CsLiSO4 (Pnma) by PBE0 => computed bandgap energy 7.8 eV
Ir₂TiSn (I4/mmm, #139) by r²SCAN (remark: metallic, and in good metals electrons carry most of the heat) => bulk/shear modulus ratio 2.34, P-wave velocity VP 5.05 km s⁻¹, speed of sound (transverse waves) 2.63 km s⁻¹, Debye velocity 2.95 km s⁻¹, Debye temperature θD 350 K, minimum lattice thermal conductivity 0.92 W m-1 K-1
ordered ZnSe₀.₇₅S₀.₂₅ (R3m, #160), point defect F_S by r2SCAN with HSE06 band edges => (+1/−1) defect level above the top of the valence band 1.86 eV, (+1/−1) defect level below the bottom of the conduction band 0.61 eV
Ca₂PtO₄ (Pbam, #55) by r²SCAN => bulk modulus K 132 GPa